compound; space group; theory; remark; magnetic moment [μB per formula unit]
HfNb2Ge2; P4/mbm; r2SCAN meta-GGA; -; 0.00
trigonal NbCo2; #164; LAK; another spin order may be lower; 3.32
monoclinic AgBiO2; #15; r2SCAN meta-GGA; -; 0.00
rhombohedral SrLa4O2N3; #166; r2SCAN+rVV10; -; 0.00
cubic Y3GaN; #221; r2SCAN meta-GGA; -; 0.00
Ba3CeTe7; Imm2; r2SCAN+rVV10; -; 0.00
tetragonal Ni4PdPt3; #139; PBEsol+SOC; another spin order may be lower; 3.62
cubic EuAu2In; #225; DFT (PBE); -; 0.00
rutile MoO2; #136; DFT (PBE); -; 1.98
In2CrF8; C2/m; r2SCAN+U; -; 4.00
monoclinic Ag7Bi8As9; #11; r2SCAN+rVV10; -; 0.00
orthorhombic TaGa2; #63; optB86b-vdW; -; 0.00
triclinic Na3Co(BO3)2; #2; DFT (PBEsol); -; 0.00
tetragonal Ti2Co; #139; r2SCAN-L; -; 0.44
hexagonal CaAu3Cd2; #194; r2SCAN meta-GGA; -; 0.00
rhombohedral BeSnF4; #146; r2SCAN+rVV10; -; 0.00
tetragonal FeRh4Al5; #123; r2SCAN meta-GGA; -; 0.00
Cs2CaMgCl6; P-3m1; r2SCAN+rVV10; -; 0.00
Ti2FeRu3Rh2B2; P2/m; r2SCAN meta-GGA; -; 0.33
Zn5MnO4(BO3)2; Pmc21; r2SCAN+U; -; 3.00
monoclinic Rb5As4; #12; r2SCAN meta-GGA; -; 0.00
Sr2ZrRuO6; I4/m; DFT-LDA; another spin order may be lower; 1.97
cubic MnRh2Zn; #225; r2SCAN meta-GGA; -; 0.00
monoclinic CuCo2FeS4; #5; r2SCAN meta-GGA; -; 0.00